Calculated properties

With r2SCAN+D3(BJ), we obtain for IrSeF (P3m1, no. 156) a unit cell volume (3 atoms) of 49.65 Å³ and a volume per atom of 16.55 Å³.